At the r2SCAN level, picromerite (K2Mg(SO4)2·6H2O) shows an elastic constant C44 of 10.2 GPa, an elastic constant C55 of 16.2 GPa, an elastic constant C66 of 9.4 GPa, an elastic constant C15 of -3.6 GPa, an elastic constant C25 of 0.6 GPa and an elastic constant C35 of -0.2 GPa. At the HSE06 level, Ta3PdZn2 in P4/mmm shows a lowest zone-center optical phonon frequency (negative if imaginary) of 79.47 cm-1. According to r2SCAN+rVV10, wurtz-stannite Ag2CdSnS4 has a bulk/shear modulus ratio of 4.58, a speed of sound (longitudinal) of 3.92 km s⁻¹, a shear sound velocity of 1.61 km s⁻¹, an average elastic wave velocity vm of 1.82 km s⁻¹, a Debye temp. of 188 K and a glass limit of κ_lat of 0.47 W m-1 K-1. According to r2SCAN+rVV10, Cs1 Ge1 Hg1 K1 Te4 in C2/c, no. 15 has a net magnetization of 0.00 Bohr magnetons per atom. According to PBEsol, HgZn2SeTe2 in I-4m2 has a calculated highest occupied to lowest unoccupied eigenvalue gap of 0.146 eV. According to HSE06 + spin-orbit coupling, negative charge carriers (e⁻) in Ag1 Cu1 Hg1 S4 Sn1 in I-4, no. 82 has a maximum power factor divided by relaxation time at 300 K of 1.3 ×10¹⁰ W/(m K² s), a maximum power factor divided by relaxation time at 600 K of 3.5 ×10¹⁰ W/(m K² s) and a maximum power factor divided by relaxation time at 900 K of 6.5 ×10¹⁰ W/(m K² s). At the PBEsol+DMFT at 600 K with a fixed double counting level, Ge2 Mn3 Si1 Ti3 in P-62m, no. 189 (double counting: fixed, bands: pbesol, kelvin: 600) shows a spectral weight on magnetic ions normalised to the total at the poorer edge of the DMFT energy gap, assigned 0 if there is no gap or a broad band sets it of 0.00 %. At the r2SCAN level, a TiSi contact on 6H-SiC(0001) shows an interfacial energy σ of 1.90 J m⁻². According to r2SCAN with HSE06 band edges, the point defect S_P in P4 Ru1 Si4 in P1, no. 1 (crystallographic site 1a located at 0.16, 0.02, 0.32) (remark: further charges may be stable) has a no-phonon line energy for hole trapping by the defect in charge state -1 of 1.83 eV, a lattice relaxation energy for hole capture by the -1 charge state of 0.33 eV, a mean phonon energy of the q → q + 1 hole-capture transition with q = -1 of 41 meV, a lower bound on the Huang–Rhys factor S for hole capture in charge state -1 of 8.0, a classical energy barrier for hole capture by multiphonon emission at charge -1 of 1.72 eV and a luminescence band maximum for radiative capture of a hole by the defect with charge -1 of 1.50 eV. According to r2SCAN+rVV10, P63/mmc Pm(0001)/Fm-3m Pb(111) has a work of separation W_sep of 1.87 J m⁻², a shortest interatomic distance across the interface of 3.17 Å and a contact potential difference of -0.30 eV. At the r2SCAN level, Co2Pd2AsP in P4mm shows a G-modulus of 63.6 GPa, a Young's modulus of elasticity of 171 GPa, a Poisson's ratio σ of 0.34, a mass density of 9.24 g/cm³, a bulk modulus B of 180 GPa and a universal anisotropy index A^U of 0.27. At the r2SCAN+rVV10 level, Ba1 Mn1 Se3 in C2/c, no. 15 (remark: has imaginary modes; without LO-TO splitting) shows an ω_max(Γ) of 274 cm-1. At the r2SCAN level, Ba3 Mg1 O9 Ti1 W1 in P63mc, no. 186 shows a largest linear electro-optic coefficient of 1.84 pm/V, a maximum n³r of 15.7 pm/V and a maximum n³r/ε with ε along the applied field of 0.69 pm/V. According to HSE12s, a (010)-oriented surface of Ca3 In2 Mg2 in Immm, no. 71 (slab thickness = 10.0 Å) has an electronic density of states near the Fermi level (within about 0.2 eV) of 0.694 states/eV per atom. At the r2SCAN level, Ca1 Cu1 O6 Se2 in C2/c, no. 15 (evaluated at temperature T = 300 K) shows a lattice heat conductivity of 3.4 W m-1 K-1, an isotopically pure lattice thermal conductivity of 3.4 W m-1 K-1, a lattice contribution to the thermal conductivity with 100 nm grains of 2.7 W m-1 K-1, a lattice heat diffusivity of 1.5 mm²/s, an isochoric heat capacity per unit volume of 2.25 MJ/(m³ K) and an anharmonic phonon line width in % of frequency (heat-capacity-weighted average) of 2.4. According to HSE06, CuP2Se6 in C2/c has a calculated Eg of 0.00 eV. At the r2SCAN level, Ga1 In2 La6 in P-62m, no. 189 shows a net magnetization of 0.35 Bohr magnetons per atom. According to r2SCAN + spin-orbit coupling, negative charge carriers (e⁻) in Hf1 O3 Sr1 in P4/mbm, no. 127 has a (S²σ/τ)_max at T = 300 K subject to abs(S) ≥ 100 μV/K of 4.6 ×10¹⁰ W/(m K² s) and a (S²σ/τ)_max at T = 600 K subject to abs(S) ≥ 100 μV/K of 20 ×10¹⁰ W/(m K² s). At the r2SCAN level, Al2 Ga5 Zn4 in Immm, no. 71 shows a reflectivity at 450 nm of 87 %, a reflectivity at 550 nm of 86 %, a reflectivity at 633 nm of 85 % and a reflectivity at 650 nm of 85 %. According to r2SCAN+rVV10, Au1 Ca6 Sb2 in P-62m, no. 189 has a bulk modulus B0 of 41 GPa. According to r2SCAN + spin-orbit coupling, negative charge carriers (e⁻) in Sn1 Sr1 Te2 in P4/mmm, no. 123 (remark: The undoped crystal's own electrons and holes change the coefficient by 10 μV/K or more up to 10¹⁸ per cm³ at 600 K and up to 10¹⁹ at 900 K, and the second set's often at heavier doping and lower temperature too. Those values hang on the gap, and on giving electrons and holes the same relaxation time. r2SCAN usually makes a gap too narrow. HSE06 gives these bands a gap of 0.50 eV) has a (S²σ/τ)_max at T = 300 K subject to abs(S) ≥ 100 μV/K of 3.4 ×10¹⁰ W/(m K² s) and a (S²σ/τ)_max at T = 600 K subject to abs(S) ≥ 100 μV/K of 73 ×10¹⁰ W/(m K² s). At the r2SCAN level, F6 Ga1 In1 Si1 in P3m1, no. 156 shows a shortest Si–F distance of 1.69 Å, a shortest Ga–F distance of 2.50 Å and a shortest In–F distance of 2.74 Å. Experiment gives CaMgSi2O6 (C2/c) a bulk modulus of 108 GPa (diopside, single crystal, 298 K). At the r2SCAN+D4, Reuss's bound, as under hydrostatic pressure level, diopside (CaMgSi2O6) in C2/c, no. 15 shows a bulk modulus B0 of 116 GPa. According to r2SCAN, Mn2Pt10AsP in I4/mmm (spins alternating (101) planes) has a net magnetization of 0.00 Bohr magnetons per atom. According to r2SCAN, CuPd16Se31 in P1 has a formation energy per atom of -0.28 eV per atom. At the r2SCAN level, As4 S1 Sc5 in Immm, no. 71 shows a plasma frequency of 3.5 eV, a Fermi velocity vF (rms) of 0.68 ×10⁶ m/s, a logarithmic moment ωln of the Eliashberg function of 25 meV, an Allen–Dynes root-mean-square phonon frequency ω2 of 27 meV, a λ⟨ω²⟩ of 120 meV² and a phonon energy at which the cumulative electron-phonon coupling λ(ω) reaches half its total of 29 meV. At the PET-OMat-S (machine-learned potential) level, Lu8AsP3Sb4 in I4/mmm (remark: without LO-TO splitting) shows an ω_max(Γ) of 231 cm-1. At the r2SCAN level, TiNb3Mo in Cm shows a reflectivity at 450 nm of 55 %, a reflectivity at 550 nm of 57 %, a reflectivity at 633 nm of 60 % and a reflectivity at 650 nm of 61 %. According to HSE06 + spin-orbit coupling, negative charge carriers (e⁻) in K2 O15 Si6 Ti1 in P-1, no. 2 (remark: The electrons are so heavy that they may hop rather than move in bands, which the calculation assumes) has an absolute Seebeck coefficient S(T = 300 K) at doping level N = 1e+18 cm⁻³ of -748 μV/K, an absolute Seebeck coefficient S(T = 300 K) at doping level N = 1e+19 cm⁻³ of -550 μV/K, an absolute Seebeck coefficient S(T = 300 K) at doping level N = 1e+20 cm⁻³ of -351 μV/K and an absolute Seebeck coefficient S(T = 300 K) at doping level N = 1e+21 cm⁻³ of -149 μV/K. At the r2SCAN+SOC level, As2 La1 Ni2 in P-3m1, no. 164 shows an electronic density of states near the Fermi level (within about 0.2 eV) of 0.681 states/eV per atom. According to r2SCAN + spin-orbit coupling, Cu1 Dy1 O1 Se1 in P4/nmm, no. 129 has an undoped electrical conductivity over relaxation time at 900 K of 0.00021 ×10¹⁸ per Ω m s. At the PBEsol+DMFT at 600 K with a fixed double counting level, Hf1 Mn4 Ti1 in Cmc21, no. 36 (double counting: fixed, bands: pbesol, kelvin: 600) shows a spectral weight on magnetic ions normalised to the total at the poorer edge of the DMFT energy gap, assigned 0 if there is no gap or a broad band sets it of 0.00 %.